Computed values

Crystal & Space group & System & Method & Remark & Result \\
\hline
P2TeS6 & R3 & missing S atom (VS), crystallographic site 9b, atomic coordinates (0, 0.68, 0.14) & HSE & further charges may be stable; From another starting structure this defect rearranged the whole cell, so a lower form exists, its energies are upper limits, and its levels may be wrong & charge-state transition level (0/+2) referenced to the VBM 0.33 eV; charge-state transition level (0/+2) under the CBM 1.66 eV; charge-state transition level (-2/0) referenced to the VBM 1.04 eV; charge-state transition level (-2/0) under the CBM 0.95 eV \\
Ag2Al2Se3S & C2 & F on Se's site, site 2a at 0 0.71 0 & HSE & - & charge-state transition level (-1/+1) referenced to the VBM 2.00 eV; charge-state transition level (-1/+1) under the CBM 0.50 eV \\
high-pressure clinoenstatite (MgSiO3) & C2/c & native Si interstitial (Si_{i}) & r²SCAN with HSE06 band edges & - & charge-state transition level (+3/+4) referenced to the VBM 2.32 eV; charge-state transition level (+3/+4) under the CBM 4.32 eV; charge-state transition level (+2/+3) referenced to the VBM 3.51 eV; charge-state transition level (+2/+3) under the CBM 3.13 eV; charge-state transition level (0/+2) referenced to the VBM 4.31 eV; charge-state transition level (0/+2) under the CBM 2.33 eV \\
CaV2O6 & C2/m & vanadium-on-Ca antisite defect & r²SCAN with HSE06 band edges & - & charge-state transition level (+2/+3) referenced to the VBM 1.22 eV; charge-state transition level (+2/+3) under the CBM 3.29 eV; charge-state transition level (+1/+2) referenced to the VBM 2.08 eV; charge-state transition level (+1/+2) under the CBM 2.43 eV; charge-state transition level (0/+1) referenced to the VBM 3.17 eV; charge-state transition level (0/+1) under the CBM 1.34 eV \\
Sr6YAl(BO3)6 & R-3 & substitutional Si on the Al site (SiAl) & HSE & - & charge-state transition level (-1/+1) referenced to the VBM 5.33 eV; charge-state transition level (-1/+1) under the CBM 1.49 eV \\
pseudowollastonite-type SrSiO3 & - & H in an interstitial position (H_{i}) & DD-RSH-CAM & - & charge-state transition level (-1/+1) referenced to the VBM 6.26 eV; charge-state transition level (-1/+1) under the CBM 2.67 eV \\
zinc-blende GaAs & F-43m & As on Ga's site next to Te on As's site & r²SCAN & - & charge-state transition level (0/+1) referenced to the VBM 1.04 eV \\
BaMg2P2 & P-3m1 & substitutional Al on the Mg site (AlMg) & r²SCAN+rVV10 with HSE06 band edges & - & charge-state transition level (0/+1) referenced to the VBM 1.76 eV; charge-state transition level (0/+1) under the CBM 0.03 eV \\